Simulation summary

Within r²SCAN+rVV10, Ca2CuZn2P3 (P63/mmc, No. 194) is found to have a volume of the unit cell (16 atoms) of 296.3 Å³ and a volume per atom of 18.52 Å³.
Within DFT (r2SCAN), Mn2Fe4GeSi (R-3m, No. 166) is found to have a volume of the conventional unit cell (hexagonal axes) of 279.8 Å³ and a number of atoms in the cell of 24.
Within r²SCAN+rVV10, K4Li2HgS4 (C2/m, No. 12) is found to have a cell volume of 575.5 Å³ and a number of atoms in the cell of 22.
NaCl-type lanthanum monoselenide was studied in DFT (r2SCAN), where its volume of the conventional unit cell equals 227.3 Å³ and its number of formula units Z equals 4.
Within PET-OMAD-S (machine-learned potential), SrBe2PAs (I4mm, No. 107) is found to have a volume of the unit cell (10 atoms) of 171.4 Å³ and a volume per atom of 17.14 Å³.
RbLiCu2I4 (I222, No. 23) was studied in r²SCAN+rVV10, where its volume of the conventional unit cell equals 558.1 Å³ and its number of formula units Z equals 2.
Within DFT (PBEsol), MoPdSe4 (P21/c, No. 14) is found to have a cell volume of 227.7 Å³ and a number of formula units Z of 2.
Ga7P5Sb2 (R3m, No. 160) was studied in OFR2, where its volume of the conventional unit cell (hexagonal axes) equals 934.4 Å³ and its number of atoms in the cell equals 42.
Re6BeB2 (Fddd, No. 70) was studied in DFT (r2SCAN), where its unit cell volume equals 1679 Å³ and its number of formula units Z equals 16.
Within PET-OMat-S (machine-learned potential), Ta3NbW2C3 (P3m1, No. 156) is found to have a conventional cell volume (9 atoms) of 121.9 Å³.
Within r²SCAN-L, Mg4Sc3Ag (Im-3m, No. 229) is found to have a cell volume (16 atoms) of 349.2 Å³.
SrY2Al2Ge2Te3 (R3m, No. 160) was studied in DFT (r2SCAN), where its unit-cell volume (hexagonal axes, Z = 3) equals 876.0 Å³.
NbMoSeTe3 (P-6m2, No. 187) was studied in rev-vdW-DF2, where its unit cell volume (12 atoms) equals 295.0 Å³ and its volume per atom equals 24.58 Å³.
Within DFT (r2SCAN), tricalcium tungstate (R3, No. 146) is found to have a unit-cell volume (hexagonal axes) of 399.6 Å³ and a number of atoms in the cell of 30.
Within r²SCAN+U, Li16Hf8WMo7O48 (P1, No. 1) is found to have a unit cell volume (80 atoms) of 851.2 Å³.
InGeSb (R-3m, No. 166) was studied in SG4, where its unit-cell volume (hexagonal axes) equals 547.7 Å³, its number of atoms in the cell equals 18 and its volume per atom equals 30.43 Å³.
Nb4N5 (I4/m) was studied in DFT (PBEsol), where its unit cell volume equals 198.6 Å³, its number of atoms in the cell equals 18 and its volume per atom equals 11.03 Å³.
Within r²SCAN+U, LiCuNiMn3O8 (P213, No. 198) is found to have a cell volume V (56 atoms) of 557.2 Å³.
Within DFT (PBE), Nb6InSn (F4132, No. 210) is found to have a unit-cell volume (Z = 8) of 1206 Å³.
Mg2AsCl (R3m, No. 160) was studied in DFT (PBEsol), where its cell volume (hexagonal axes) equals 311.3 Å³ and its number of formula units Z equals 3.
Within DFT (PBE), PbCaFeTaO6 (F-43m, No. 216) is found to have a conventional cell volume (Z = 4) of 515.1 Å³ and a volume per atom of 12.88 Å³.
Within DFT (r2SCAN), Sc2TiV5Mo4B8C4 (Cmmm, No. 65) is found to have a cell volume V of 489.6 Å³ and a number of formula units Z of 2.
Within PET-OMat-S (machine-learned potential), HfSnS4 (P-4m2) is found to have a cell volume of 573.0 Å³ and a number of atoms in the cell of 24.
Within DFT (PBE), zinc metaphosphate (C2/c, No. 15) is found to have a cell volume of 431.4 Å³ and a number of atoms in the cell of 36.